Simulation summary

Compound & Space group & Theory & Electronic density of states near the Fermi level (within about 0.2 eV) [states/eV per atom] & Modulus of rigidity (Hill average) [GPa] & Young's modulus E in the Hill approximation [GPa] & Direction-averaged Drude plasma frequency [eV] & Directionally averaged resistivity–mean free path product [10⁻¹⁶ Ω m²] & Poisson's ratio (Voigt–Reuss–Hill average) \\
\hline
TiNbSi$_{4}$ & F222, #22 & PBEsol & 0.261 & 131.0 & 312.6 & 4.206 & 19.63 & 0.193 \\